Calculations on the (110) facet of tetragonal Ag₄Cu in P4/mmm, No. 123 (6.1 Å slab) with r²SCAN yield a mean NN distance of 2.739 Å, a film thickness (nucleus to nucleus) of 4.096 Å and a shortest interatomic distance of 2.549 Å.
Calculations on electron carriers in rhombohedral KZn₂(BO₃)Br₂ in R32, No. 155 with HSE06 with spin–orbit coupling yield a thermoelectric power (TEP) at 300 K with doping of 1e+18 per cubic centimetre of -386 μV/K, a thermoelectric power (TEP) at 300 K with doping of 1e+19 per cubic centimetre of -197 μV/K and a thermoelectric power (TEP) at 300 K with doping of 1e+20 per cubic centimetre of -60 μV/K.